Computed values

| Formula | Symmetry | Case | Method | Remark | Result |
|---|---|---|---|---|---|
| S3Si2TeY6 | C2/m | - | r2SCAN | - | reflectance (450 nm) 31 %; reflectance (550 nm) 31 %; reflectance (633 nm) 34 %; reflectance (650 nm) 35 % |
| RbAsO2 (rubidium metaarsenite) | Pbcm | free holes | r2SCAN+SOC | The holes are so heavy that they may hop rather than move in bands, which the calculation assumes | Seebeck coefficient at 900 K (doping 1e+18 per cm³) 851 μV/K; Seebeck coefficient at 900 K (doping 1e+19 per cm³) 652 μV/K; Seebeck coefficient at 900 K (doping 1e+20 per cm³) 454 μV/K; Seebeck coefficient at 900 K (doping 1e+21 per cm³) 255 μV/K |